Calculated properties

1. Ba2PtSi (R3m): r²SCAN+rVV10 rigidity modulus 6.5 GPa, tensile modulus 17.6 GPa, Poisson's ratio σ 0.34, ρ_calc 5.69 g/cm3, bulk modulus B 17.4 GPa, universal anisotropy 16
2. YPdAl5 (#123): GGA-PBEsol volume 18.0 A^3/atom
3. La2Al2Ge2C (#12): r²SCAN electric field gradient V_zz at La 9.27 ×10²¹ V/m², η_Q(La) 0.87, abs(C_Q) for La 46.2 MHz, highest La NQR frequency 9.10 MHz, electric field gradient V_zz at Al -2.53 ×10²¹ V/m², η_Q(Al) 0.62
4. YbSi3 (#139): r²SCAN B_0 76 GPa
5. Bi5Ir2O12 (C2/m): r²SCAN formation energy per atom -1.12 eV/atom
6. Ba2NiPtO6 (#164): r²SCAN+U with spin–orbit coupling (remark: The undoped crystal's own electrons and holes change the coefficient by 10 μV/K or more up to 10¹⁹ per cm³ at 900 K, and the second set's often at heavier doping and lower temperature too. Those values, of which some even have their sign reversed, hang on the gap, and on giving electrons and holes the same relaxation time. HSE06 gives these bands a gap of 2.47 eV; The holes are so heavy that they may hop rather than move in bands, which the calculation assumes) S (undoped, τ ∝ 1/DOS, 600 K) -971 uV/K, S (undoped, τ ∝ 1/DOS, 900 K) -631 uV/K
7. Nb2Co2Au (#127): r²SCAN absorptive part of the interband relative permittivity at 0.5 eV 66, absorptive part of the interband relative permittivity at 0.75 eV 38, absorptive part of the interband relative permittivity at 1 eV 35, absorptive part of the interband relative permittivity at 1.25 eV 33, absorptive part of the interband relative permittivity at 1.5 eV 26, absorptive part of the interband relative permittivity at 2 eV 26
8. (1 0 1) Sc4Mg3Ni surface (#123), terminated by a half-occupied layer of Mg, with Sc and Mg beneath: r²SCAN change in distance of the outermost Mg atoms from the slab midplane on relaxation -0.13 angstrom
9. LaY11 (#191): r²SCAN C11 70.7 GPa, C12 25.1 GPa, C13 16.0 GPa, C33 77.0 GPa, C44 16.8 GPa
10. LiZnGe (#216): GGA-PBEsol ρ_calc 4.83 g/cm3, electronic DOS g(E_F) 0.34 per eV per atom
11. EuGe (#63): r²SCAN (remark: metallic, and in good metals electrons carry most of the heat) B/G 1.46, longitudinal speed of sound 3.69 km s⁻¹, shear-wave speed c_s 2.21 km s⁻¹, mean sound speed 2.44 km s⁻¹, Debye temperature 245 K, theoretical minimum κ_L 0.51 W/mK
12. CdIn4As4Se (#160), interstitial H atom: r²SCAN+rVV10 with HSE06 band edges (+1/0) thermodynamic transition level above the valence band edge 0.43 eV, (+1/0) thermodynamic transition level below the conduction band edge 0.01 eV
13. FePdAl2 (#123): r²SCAN perceptual lightness L* 77, a* -3, CIELAB yellow-blue coordinate b* 2, CIE 1976 a,b chroma 4
14. RbTaI6 (#216): r²SCAN+rVV10 E_above_hull 43 meV/atom, E_coh 3.03 eV/atom, ρ_calc 4.73 g/cm3, heat of formation with spin-orbit effects included -0.783 eV/atom
15. InGe2NbO8 (#119): r²SCAN max. EO coefficient r_ij 4.24 pm/V, maximum electro-optic figure of merit n³r 42.2 pm/V, maximum electro-optic figure of merit n³r/ε (ε along the field) 2.42 pm/V
16. CuAl2O4 (I41/amd): spin-polarised G₀W₀@HSE06 onset of empty d states above E_C in HSE06-based G0W0 0.00 eV
17. NbSiO4 (#4): r²SCAN volume 12.8 A^3/atom
18. Sr2NiPd3As4 (#115): r²SCAN n(Ni 3d) per atom summed over filled states 8.9, centre of gravity of the occupied Ni 3d states with respect to the Fermi energy -1.53 eV, n(Pd 4d) per atom summed over filled states 9.3, centre of gravity of the occupied Pd 4d states with respect to the Fermi energy -3.54 eV, n(As 4s) per atom summed over filled states 1.7, centre of gravity of the occupied As 4s states with respect to the Fermi energy -11.32 eV
19. (14-50) Mn4Co3 surface (#148): r²SCAN surface energy γ 2.35 J/m^2
20. Al(111) [Fm-3m]/CaMgC2O6(10-11) [R-3] interface: r²SCAN+rVV10 shortest interfacial contact distance 1.96 angstrom, interfacial dipole 1.44 eV
21. Cr3Mn3B4 (Amm2): r²SCAN magnetic moment per atom 0.70 μB per atom
22. Pb2Fe2OS2F2 (#139), under 4 GPa pressure: GGA-PBEsol density of states within about 0.2 eV of the Fermi energy 0.560 states/eV per atom, largest local magnetic moment (spin contribution) 2.713 μB
23. Zn2O(SO4) (#12), (2 0 -1) face, O-terminated, with 2 Zn beneath, from the bulk band edges: r²SCAN valence band maximum below the vacuum level 8.03 eV
24. La2MgO4 (P42/ncm): r²SCAN volume 13.8 A^3/atom